DFT results

CuGaSn [I4mm] was studied in r2SCAN+D3(BJ) (remark: doubtful: it includes the strain energy of another functional's geometry), where its formation energy equals 0.18 eV/atom.
Within r2SCANh, CuPSe [C2/c] is found to have a total magnetic moment per atom of 0.00 μ_B/atom.
AlAs (aluminum arsenide) was studied in PET-OMat-S+D3(BJ) (machine-learned potential), where its average κ_L at 300 K equals 76.18 W/(m K) and its directionally averaged lattice thermal conductivity at 300 K without isotope scattering equals 76.18 W/(m K). Experimentally, it has a thermal conductivity of 84 W/(m K) (sphalerite, 300 K).
Within GGA-PBE, As (arsenic) [Cmmm] (spin polarization neglected) is found to have a formation energy of 0.17 eV/atom. In experiments on As (yellow), the formation enthalpy is 14.6 kJ/mol (relative to grey arsenic).
Within GGA-PBE, cubic copper chromite is found to have a ρ_calc of 5.26 g/cc, an energy relative to the most stable decomposition products of 30 meV atom⁻¹, a cohesive energy of 5.07 eV/atom and an electronic density of states at the Fermi level N(E_F) of 0.84 per eV per atom. In the lab, CuCr2O4 (tetragonal spinel, I41/amd) shows a density of 5.4 g/cm³.
Cu₃VSe₄ (copper vanadium selenide) [P4̄3m] was studied in GGA-PBEsol (remark: doubtful), where its static ε_r equals 9.2.
Zn₃Te₂I₂ [P4̄m2] was studied in r2SCAN+rVV10, where its average electron effective mass equals 0.20 m_e.
Th₂AsN₂ [P3̄m1] was studied in r2SCAN+rVV10 (remark: the magnetic order is undecided), where its max. atomic moment equals 0.24 Bohr magnetons, its magnetic polarization J equals 0.00 T, its magnitude of the spin polarisation of the Fermi-level density of states equals 0.0 % and its ferromagnetic stabilization energy relative to the lowest competing magnetic order equals -1 meV per magnetic atom.